Computed values

According to r²SCAN, La₃AlGe (space group Fmmm, #69) has an electrons per atom (filled shells, La 5d) of 2.2, a band centre from the Fermi level (filled shells, La 5d) of -1.77 eV, an electrons per atom (filled shells, La 4f) of 0.2, a band centre from the Fermi level (filled shells, La 4f) of -1.17 eV, an electrons per atom (filled shells, Al 3p) of 2.1 and a band centre from the Fermi level (filled shells, Al 3p) of -1.58 eV.
According to r²SCAN, AuS (space group C2/c) has an electrons per atom (filled shells, Au 5d) of 9.4, a band centre from the Fermi level (filled shells, Au 5d) of -4.44 eV, an electrons per atom (filled shells, S 3p) of 4.6 and a band centre from the Fermi level (filled shells, S 3p) of -4.36 eV.
According to r2SCAN+rVV10, Ba₂MnZrS₅ (space group Cmc2₁, #36) has an electrons per atom (filled shells, Ba 5p) of 6.0, a band centre from the valence band top (filled shells, Ba 5p) of -12.15 eV, an electrons per atom (filled shells, Mn 3d) of 5.3, a band centre from the valence band top (filled shells, Mn 3d) of -2.17 eV, an electrons per atom (filled shells, Zr 4d) of 2.6 and an electrons per atom (filled shells, S 3p) of 5.1.
At the r²SCAN level, NaSc(CN₂)₂ (space group Pbcn, #60) shows an electrons per atom (filled shells, Sc 3d) of 1.3, a band centre from the valence band top (filled shells, Sc 3d) of -3.57 eV, an electrons per atom (filled shells, C 2p) of 1.9, a band centre from the valence band top (filled shells, C 2p) of -4.67 eV, an electrons per atom (filled shells, N 2p) of 4.0 and a band centre from the valence band top (filled shells, N 2p) of -3.21 eV.